| Crystal | Symmetry | System | Method | Remark | Result |
|---|---|---|---|---|---|
| Ir2S3 | Pbcn | P on S's site, site 4c at 0 0.55 0.25 | r2SCAN with HSE06 band edges | - | (0/-) acceptor level above the valence band 0.04 eV; (0/-) acceptor level below the conduction band 1.74 eV |
| Cu2HgSiTe2Se2 | C2, monoclinic | H interstitial defect | r2SCAN+rVV10 with HSE06 band edges | - | (+/-) transition level above the valence band 0.40 eV; (+/-) transition level below the conduction band 0.43 eV |
| monocalcium silicate-walstromite | - | H interstitial defect | DFT-HSE06 | - | (+/-) transition level above the valence band 4.41 eV; (+/-) transition level below the conduction band 2.19 eV |
| Y2O3 glass | - | N substitutional on O, mean over sites | DFT-HSE06 | this method failed its lab check; a learned potential made the glass | (+/0) donor level above the valence band 2.35 eV; (+/0) donor level below the conduction band 2.84 eV; (0/-) acceptor level above the valence band 2.14 eV; (0/-) acceptor level below the conduction band 3.06 eV; (+/-) transition level above the valence band 2.25 eV; (+/-) transition level below the conduction band 2.95 eV |
| Ag10Si3S11 | P-1, triclinic | Si monovacancy, site 2i at 0.19 0.18 0.06 | r2SCAN with HSE06 band edges | - | (2+/0) transition level above the valence band 0.45 eV; (2+/0) transition level below the conduction band 1.56 eV |
| C15H15NSe2 | P-1, triclinic | C monovacancy, site 2i at 0.19 0.49 0.4 | DFT-HSE06 | - | (2+/0) transition level above the valence band 0.46 eV; (2+/0) transition level below the conduction band 3.33 eV |
| α-aluminium oxide | - | Ca substitutional on Al paired with a Mg substitutional on Al | DFT-HSE06 | the host may rearrange around Ca_Al–Mg_Al(+2); the host may rearrange around Ca_Al–Mg_Al(+1) | (2+/+) double donor level above the valence band 0.24 eV; (2+/+) double donor level below the conduction band 7.87 eV |
| baddeleyite-type hafnium dioxide | - | In substitutional on Hf paired with a Cu interstitial defect | DFT-r2SCAN | - | (2+/+) double donor level above the valence band 0.57 eV; (+/0) donor level above the valence band 2.07 eV |